Computed values

Compound  Symmetry  Case  Method  AMSET thermopower at n = 10¹⁹ cm⁻³ and T = 900 K [μV K⁻¹]  AMSET power factor at 900 K and optimal electron doping [μW/(cm K²)]  AMSET-calculated best-axis power factor (PF) at 900 K, maximized over electron concentration [μW/(cm K²)]  n-type power factor anisotropy at 900 K (AMSET, best-axis peak over worst-axis value at the same doping)  ZT at optimal n-type doping (T = 900 K, assumed κ_L)
ScAlCO  R3̄m  temperature: 900, bands: hse06, carriers: electrons, doping: 19  AMSET without the carriers' screening of phonons (r²SCAN's bands fitted to HSE06's, with spin-orbit coupling)  -469  24.3  35.7  23.5  1.16